Calculated properties

YAG (Y3Al5O12) (Ia-3d), Mo on Y's site; HSE06 hybrid DFT; (2+/3+) triple donor level above the valence band: 0.53 eV; (2+/3+) triple donor level below the conduction band: 5.78 eV; (+/2+) double donor level above the valence band: 2.02 eV; (+/2+) double donor level below the conduction band: 4.28 eV; (0/+) donor level above the valence band: 3.96 eV; (0/+) donor level below the conduction band: 2.34 eV
monoclinic Tm3O4F (C2/m, monoclinic); HSE06 hybrid DFT (remark: 4f levels left out); computed smallest valence-to-conduction band separation at the same k-point: 6.01 eV